Calculated properties

Compound & Symmetry & System & Functional & Remark & Result \\
\hline
Hf7 O16 Zr1 & P-1, No. 2 & native O interstitial & r²SCAN with HSE06 band edges & - & zero phonon line (electron capture at charge 0) 3.04 eV; relaxation energy (electron capture at charge 0) 2.88 eV \\
C6H4PbS2 & P2_1/c, No. 14 & - & r²SCAN+rVV10 & - & elastic constant (C46) -0.9 GPa \\
Cs2Pd3Se4 & Fmmm & electrons & r²SCAN+SOC & The undoped crystal's own electrons and holes change the coefficient by 10 μV/K or more up to 10¹⁸ per cm³ at 900 K, and the second set's often at heavier doping and lower temperature too. Those values hang on the gap, and on giving electrons and holes the same relaxation time. r2SCAN usually makes a gap too narrow. HSE06 gives these bands a gap of 1.80 eV & Seebeck coefficient at 300 K (doping 1e+18 per cm³) -647 μV/K; Seebeck coefficient at 300 K (doping 1e+19 per cm³) -449 μV/K; Seebeck coefficient at 300 K (doping 1e+20 per cm³) -258 μV/K; Seebeck coefficient at 300 K (doping 1e+21 per cm³) -90 μV/K \\
Ag2 O9 Ti4 & C2/m, No. 12 & Ti vacancy, atomic position 4i: 0.3, 0, 0.61 & r²SCAN with HSE06 band edges & - & unpaired electrons (charge -3) 1; unpaired electrons (charge -4) 0.00 \\
NbWV2Si4 & Pmm2 & on the lattice of NbWTi2Si4 & HISS & - & calculated band gap 0.00 eV \\
2H-WSe2 & P6_3/mmc, No. 194 & C at the Se position & DD-RSH-CAM & further charges may be stable & transition level above valence band (0/-1) 0.93 eV; transition level below conduction band (0/-1) 0.59 eV \\
C1 O2 & P4_2/mnm, No. 136 & - & DFT-HSE06 & - & calculated band gap 8.43 eV \\
Mg1 O2 Zn1 & P3m1, No. 156 & negative charge carriers (e⁻) & HSE06+SOC & - & Seebeck coefficient at 300 K (doping 1e+18 per cm³) -339 μV/K; Seebeck coefficient at 300 K (doping 1e+19 per cm³) -156 μV/K; Seebeck coefficient at 300 K (doping 1e+20 per cm³) -43 μV/K \\
Fe1 O14 P4 V1 & P1, No. 1 & - & DFT-HSE06 & - & calculated least direct gap 2.34 eV \\
As1 Ba1 Ru1 & P4/nmm, No. 129 & (001)-plane biaxial strain: -1% & PET-OMat-S (machine-learned potential) & - & volume 29.2 Å³ per atom \\
As8 Ca5 & C2/m, No. 12 & - & r²SCAN+rVV10 shifted to the HSE06 gap & - & refractive index at 589 nm (at 29° from a) 4.19; refractive index at 589 nm (along b) 4.31; refractive index at 589 nm (at 11° from c) 4.78 \\
As2 Na2 Th1 & P-3m1, No. 164 & - & M06-SX & - & calculated band gap 1.86 eV \\